First-principles data

Within PBEsol, LaScNi2 (space group Amm2) is found to have a cell volume (Z = 2) of 149.4 Å³.
Within r²SCAN, La2Al3SiH2 (space group P1) is found to have a cell volume (Z = 1) of 145.3 Å³.
Within PBEsol, V5Ga3 (space group I-4m2) is found to have a cell volume (16 atoms) of 214.2 Å³.
Within r²SCAN, U2RuGa8 (space group P4/mmm) is found to have a cell volume (Z = 1) of 204.2 Å³ and a volume per atom of 18.56 Å³.
lead sesquioxide (space group P2_1/c) was studied in HSE06+D3, where its cell volume (Z = 4) equals 300.2 Å³.
Pr3Cu4Si4 (space group Immm) was studied in r²SCAN, where its cell volume equals 405.7 Å³, its number of formula units Z equals 2 and its volume per atom equals 18.44 Å³.
Mo3Co3Sn2Si2 (space group Pm) was studied in r²SCAN, where its cell volume (10 atoms) equals 152.1 Å³ and its volume per atom equals 15.21 Å³.
Within PBE+D3(BJ), HfZrP2I2 (space group Pm) is found to have a cell volume (6 atoms) of 157.4 Å³.
AgHgMo2F16 (space group P-1) was studied in r2SCAN+U, where its cell volume (Z = 1) equals 322.8 Å³ and its volume per atom equals 16.14 Å³.
Within PBE, cubic antiperovskite Ni3ZnN is found to have a cell volume (Z = 1) of 53.48 Å³ and a volume per atom of 10.70 Å³.
Li8Ca2Cu19 (space group P-3m1) was studied in r2SCAN+rVV10, where its cell volume (Z = 1) equals 415.9 Å³.
MgBe7Sn8Sb16 (space group I-4) was studied in HSEsol, where its cell volume equals 1788 Å³ and its number of atoms in the cell equals 64.
Within r2SCAN+U, LiY7Ni7TiF40 (space group P1) is found to have a cell volume of 782.9 Å³ and a number of atoms in the cell of 56.
wurtzite copper(I) hydride was studied in PBEsol, where its cell volume (Z = 2) equals 31.17 Å³.
rock salt lead(II) selenide (space group Fm-3m) was studied in vdW-DF2, where its cell volume (8 atoms) equals 266.9 Å³ and its volume per atom equals 33.36 Å³.
Within LDA, WMoO6 (space group P4/nmm) is found to have a cell volume (16 atoms) of 217.7 Å³ and a volume per atom of 13.61 Å³.
ZrTeSe5 (space group Amm2) was studied in PBEsol, where its cell volume (Z = 2) equals 447.7 Å³ and its volume per atom equals 31.98 Å³.
CsAuCl3 (space group P-1) was studied in r2SCAN+rVV10, where its cell volume (10 atoms) equals 290.9 Å³ and its volume per atom equals 29.09 Å³.
Within r2SCAN+rVV10, Co2I3Cl (space group P2_1) is found to have a cell volume of 395.0 Å³ and a number of formula units Z of 2.
Within r²SCAN, WSi (space group Pm-3m) is found to have a cell volume of 28.16 Å³ and a number of formula units Z of 1.
Rb2PdH6 (space group Fm-3m) was studied in PBEsol, where its cell volume equals 603.6 Å³, its number of atoms in the cell equals 36 and its volume per atom equals 16.77 Å³.
Ca3HfZr2Sb6 (space group Cm) was studied in HSE06, where its cell volume equals 683.9 Å³, its number of formula units Z equals 2 and its volume per atom equals 28.50 Å³.
Within PBEsol, RuCo5 (space group Cmmm) is found to have a cell volume (Z = 2) of 128.7 Å³.
Mg6TeSO12 (space group R-3) was studied in PBEsol, where its cell volume (hexagonal axes) equals 621.6 Å³, its number of atoms in the cell equals 60 and its volume per atom equals 10.36 Å³.